r2SCAN+U+rVV10 gives ordered Cs1.5K0.5MnCl4 [P-3m1] a unit-cell volume of 471.1 Å³, a number of atoms in the cell of 14 and a volume per atom of 33.65 Å³.
GFN1-xTB (tight binding) gives WMo3S8 [Pmm2] (remark: doubtful: it relaxed to a cell whose proportions differ from the given one's by over 8%) a unit cell volume of 210.9 Å³ and a number of formula units Z of 1.
LDA gives RbBrCl2 [R-3m] a conventional cell volume (hexagonal axes, Z = 3) of 322.2 Å³.
PET-OMAD-S (machine-learned potential) gives MgAg5Cd4 [P4/mmm] a unit cell volume of 179.9 Å³ and a number of formula units Z of 1.
r2SCAN+D3(BJ) gives ZrTe2S6 [C2/m] a volume of the conventional unit cell of 438.7 Å³ and a number of atoms in the cell of 18.
MACE-MPA-0 (machine-learned potential) gives ordered Hf2.5Ti0.5ZrO [I4/mmm] a unit-cell volume of 353.0 Å³, a number of atoms in the cell of 20 and a volume per atom of 17.65 Å³.
r2SCAN gives NbCo3 [Fmmm] a volume of the conventional unit cell (Z = 4) of 194.2 Å³.
rev-vdW-DF2 gives In2B4PSb5 [P3m1] a unit cell volume of 260.6 Å³ and a number of formula units Z of 1.
r2SCANh predicts that NbMn2 Laves phase has a volume of the conventional unit cell (12 atoms) of 189.6 Å³.
r2SCAN+rVV10 gives PbMn2O3(CO3) [P1] a volume of the unit cell of 241.8 Å³, a number of formula units Z of 2 and a volume per atom of 12.09 Å³.
r2SCAN predicts that CoAlO3 [R-3] has a unit cell volume (hexagonal axes, 30 atoms) of 255.6 Å³.
r2SCAN+rVV10 predicts that NbCuAu3As3 [C2/m] has a unit-cell volume (64 atoms) of 1110 Å³.
PBEsol predicts that Rh4Zn3Bi [I4/mmm] has a unit cell volume (16 atoms) of 230.7 Å³.
r2SCAN gives akimotoite (magnesium metasilicate) a unit cell volume (hexagonal axes) of 262.8 Å³ and a number of atoms in the cell of 30.
TM predicts that Pt7Pd [Fm-3m] has a volume of the unit cell (32 atoms) of 479.5 Å³.
PET-OMat-S (machine-learned potential) gives Mn2TiSe4 [Cm] a unit-cell volume (14 atoms) of 280.4 Å³.
r2SCAN predicts that V4CrRh [P3m1] has a cell volume (6 atoms) of 78.18 Å³.
r2SCAN gives Fe2Ge [P-62m] a cell volume of 112.4 Å³ and a number of atoms in the cell of 9.
vdW-DF predicts that Cu2V2O7 [C2/m] (remark: doubtful: it relaxed to a cell whose proportions differ from the given one's by over 8%) has a conventional cell volume (22 atoms) of 311.0 Å³.
PET-OMat-S (machine-learned potential) predicts that In6P3Sb2As [C2/m] has a unit cell volume of 580.9 Å³ and a number of formula units Z of 2.
r2SCAN gives Li2Ta3N5 [C2/m] a cell volume V (40 atoms) of 396.7 Å³.
r2SCAN predicts that Be2Pb2AsP3 [R3m] has a unit cell volume (hexagonal axes) of 523.6 Å³, a number of formula units Z of 3 and a volume per atom of 21.82 Å³.
r2SCAN+rVV10 predicts that TiNi6Ga [P4/mmm] has a volume of the conventional unit cell (8 atoms) of 88.72 Å³ and a volume per atom of 11.09 Å³.
r2SCAN gives KP4N7 [Pnma] a cell volume V (Z = 4) of 565.0 Å³.
PET-MAD-S 1.6 (machine-learned potential) predicts that GaAlNP [R3m] has a unit-cell volume (hexagonal axes) of 185.9 Å³ and a number of formula units Z of 3.
PBEsol predicts that YIr2Zn [R3m] has a unit-cell volume (hexagonal axes, Z = 3) of 222.7 Å³.
r2SCAN predicts that lead metaniobate [C2/m] has a unit-cell volume (Z = 2) of 267.5 Å³ and a volume per atom of 14.86 Å³.
r2SCAN predicts that VNi6Si [P4/mmm] has a unit cell volume of 85.24 Å³ and a number of atoms in the cell of 8.
r2SCAN+rVV10 predicts that GaHf3N2 [P6_3/mmc] has a unit cell volume (12 atoms) of 167.6 Å³.
PBE+U gives BaLu2MnF10 [I4/mmm] a cell volume (Z = 4) of 738.6 Å³.
HSE06 predicts that La2NiPtSi2 [Pc] has a unit cell volume (12 atoms) of 254.5 Å³.
r2SCAN predicts that GdInO2 [P3m1] has a unit-cell volume (76 atoms) of 1270 Å³.